## ordered Cs₀.₅Rb₀.₅Br (P4/mmm)
PBE+D3(BJ) results
volume of the unit cell (4 atoms): 148.8 Å³
volume per atom: 37.20 Å³

## GeI₂Sr₄Te (P2/m)
r2SCAN meta-GGA results
unit cell volume: 311.2 Å³
number of formula units Z: 1
volume per atom: 38.91 Å³